First-principles data

Crystal  Symmetry  observed  Method  Result
YScSbTe  R3m  -  r2SCAN+rVV10  shear modulus 38.8 GPa; Young's modulus 97.4 GPa; Poisson ratio 0.26; density 5.80 g/cm³; hydrostatic bulk modulus 66.6 GPa; universal anisotropy index 0.44
Na4P2O7  P212121  density 2.45 g/cm³  r²SCAN  shear modulus 26.5 GPa; Young's modulus 67.6 GPa; Poisson ratio 0.27; density 2.63 g/cm³; hydrostatic bulk modulus 49.5 GPa; universal anisotropy index 0.66
PaSc  P4/mmm  -  r2SCAN+rVV10  shear modulus 41 GPa; Young's modulus 103 GPa
SrAl2As2  R-3m  -  r2SCAN+rVV10  shear modulus 42.3 GPa; Young's modulus 103 GPa; Poisson ratio 0.22; density 3.94 g/cm³; hydrostatic bulk modulus 62.2 GPa; universal anisotropy index 0.69
PtTe  P63/mmc  -  r²SCAN  shear modulus 10 GPa; Young's modulus 30 GPa
Ti12SnSb3  Pmmm  -  r²SCAN  shear modulus 62.3 GPa; Young's modulus 159 GPa; Poisson ratio 0.28; density 6.12 g/cm³; hydrostatic bulk modulus 119 GPa; universal anisotropy index 0.14
Pd13Tl2  Fmmm  -  r²SCAN  shear modulus 35 GPa; Young's modulus 97 GPa
ScMo2O6  P21  -  r2SCAN+U  shear modulus 95.6 GPa; Young's modulus 250 GPa; Poisson ratio 0.31; density 5.28 g/cm³; hydrostatic bulk modulus 214 GPa; universal anisotropy index 1.5
MgMnSiO5  P-1  -  r2SCAN+U  shear modulus 83.9 GPa; Young's modulus 207 GPa; Poisson ratio 0.23; density 3.94 g/cm³; hydrostatic bulk modulus 105 GPa; universal anisotropy index 2.0
ordered ZnGeAs1.5P0.5  C2  -  r²SCAN  shear modulus 47 GPa; Young's modulus 115 GPa
YCrMoO6  P-31c  -  r2SCAN+U  shear modulus 71.8 GPa; Young's modulus 188 GPa; Poisson ratio 0.31; density 5.08 g/cm³; hydrostatic bulk modulus 159 GPa; universal anisotropy index 0.48
LiMgH3  C2/m  -  r²SCAN  shear modulus 18 GPa; Young's modulus 46 GPa
Cd2(AsO4)F  C2/c  -  r²SCAN  shear modulus 31.2 GPa; Young's modulus 84.2 GPa; Poisson ratio 0.35; density 5.59 g/cm³; hydrostatic bulk modulus 93.4 GPa; universal anisotropy index 0.40
TiTa2N4  R-3m  -  r²SCAN  shear modulus 196 GPa; Young's modulus 489 GPa
Ba2Tb2Cu2Ti2O11  P4/mmm  -  r²SCAN  shear modulus 83.0 GPa; Young's modulus 209 GPa; Poisson ratio 0.26; density 6.99 g/cm³; hydrostatic bulk modulus 138 GPa; universal anisotropy index 0.47
ScPo  P63/mmc  -  GGA-PBEsol  shear modulus 27 GPa; Young's modulus 70 GPa
Mo5Ge3C  P63/mcm  -  r²SCAN  shear modulus 98.1 GPa; Young's modulus 257 GPa; Poisson ratio 0.31; density 9.34 g/cm³; hydrostatic bulk modulus 226 GPa; universal anisotropy index 0.02
YMnRuP2  I-4m2  -  r²SCAN  shear modulus 79.0 GPa; Young's modulus 200 GPa; Poisson ratio 0.26; density 6.62 g/cm³; hydrostatic bulk modulus 139 GPa; universal anisotropy index 0.17
C4H12F3FeN2O4S  P-1  -  r2SCAN+rVV10  shear modulus 15.3 GPa; Young's modulus 39.3 GPa; Poisson ratio 0.28; density 2.20 g/cm³; hydrostatic bulk modulus 28.7 GPa; universal anisotropy index 0.82
SrRhAlSi2  I-4m2  -  r²SCAN  shear modulus 62.6 GPa; Young's modulus 156 GPa; Poisson ratio 0.24; density 5.02 g/cm³; hydrostatic bulk modulus 101 GPa; universal anisotropy index 0.15
Sr3As2O6  R-3c  -  r²SCAN  shear modulus 38 GPa; Young's modulus 97 GPa
huntite-type thulium aluminum borate  -  -  r²SCAN  shear modulus 94.7 GPa; Young's modulus 247 GPa; Poisson ratio 0.30; density 4.53 g/cm³; hydrostatic bulk modulus 200 GPa; universal anisotropy index 0.82
InGe3Te  P3m1  -  r2SCAN+rVV10  shear modulus 22 GPa; Young's modulus 55 GPa
SrAgZn2Al  Imm2  -  r²SCAN  shear modulus 24.2 GPa; Young's modulus 63.9 GPa; Poisson ratio 0.32; density 5.56 g/cm³; hydrostatic bulk modulus 58.7 GPa; universal anisotropy index 0.79
In2CrF6  P-1  -  r2SCAN+U  shear modulus 23.8 GPa; Young's modulus 61.8 GPa; Poisson ratio 0.30; density 5.22 g/cm³; hydrostatic bulk modulus 45.8 GPa; universal anisotropy index 1.2
B4CN4  R-3c  -  r2SCAN+rVV10  shear modulus 99 GPa; Young's modulus 242 GPa
LaI (lanthanum monoiodide)  P63/mmc  -  r2SCAN+rVV10  shear modulus 34.2 GPa; Young's modulus 82.9 GPa; Poisson ratio 0.21; density 6.73 g/cm³; hydrostatic bulk modulus 47.9 GPa; universal anisotropy index 0.41
LaRuGeO  P4/nmm  -  r2SCAN+rVV10  shear modulus 42.4 GPa; Young's modulus 111 GPa; Poisson ratio 0.31; density 7.44 g/cm³; hydrostatic bulk modulus 92.1 GPa; universal anisotropy index 0.94
Mg2ZrGa  P4/mmm  -  r²SCAN  shear modulus 52.7 GPa; Young's modulus 128 GPa; Poisson ratio 0.22; density 4.47 g/cm³; hydrostatic bulk modulus 75.4 GPa; universal anisotropy index 0.76
Sc2GaSi  P21/m  -  r²SCAN  shear modulus 67.4 GPa; Young's modulus 163 GPa; Poisson ratio 0.21; density 4.10 g/cm³; hydrostatic bulk modulus 94.4 GPa; universal anisotropy index 0.39
A-site-ordered perovskite calcium copper ruthenate  -  -  r²SCAN  shear modulus 98 GPa; Young's modulus 259 GPa
K3DyF6  P-62m  -  r²SCAN  shear modulus 7 GPa; Young's modulus 19 GPa